Computed values

Cd2HgSeTeS [C2] was studied in r2SCAN, where its volume equals 29.7 Å³/atom. Mn on Sr's site in Sr2O(CN2) [R-3m] (in the growth that favours it most) was studied in r2SCAN with HSE06 band edges, where its defect formation energy at the valence band maximum (q = -1) equals 5.51 eV, its defect formation energy at the valence band maximum (q = -2) equals 10.14 eV and its defect formation energy at the valence band maximum (q = -3) equals 14.92 eV.